DFT results

Within r2SCAN meta-GGA, Th2SnO2 in I4/mmm is found to have a total magnetic moment per atom of 0.00 Bohr magnetons per atom.
ScPt2Be in Pnma was studied in DFT (PBE), where its total magnetic moment per atom equals 0.00 Bohr magnetons per atom.
ThOs4B4 in P4_2/n was studied in r2SCAN meta-GGA, where its total magnetic moment per atom equals 0.00 Bohr magnetons per atom.
Within r2SCAN meta-GGA, orthorhombic Y(CO3)(OH) is found to have a total magnetic moment per atom of 0.00 Bohr magnetons per atom.
Within r2SCAN meta-GGA, Lu2Ni2Ga in Immm is found to have a total magnetic moment per atom of 0.00 Bohr magnetons per atom.
Ba2ZrSnO6 in P4/mmm was studied in r2SCAN meta-GGA, where its total magnetic moment per atom equals 0.00 Bohr magnetons per atom.
Na2SrO2 in Fdd2 was studied in r2SCANh, where its total magnetic moment per atom equals 0.00 Bohr magnetons per atom.
YbHfO3 in Pnma was studied in DFT (PBE), where its total magnetic moment per atom equals 0.00 Bohr magnetons per atom.